DFT results

| formula | theory | unit cell volume (3 atoms) [Å³] |
|---|---|---|
| AlB2-type titanium diboride | r²SCAN+D3(BJ) | 25.16 |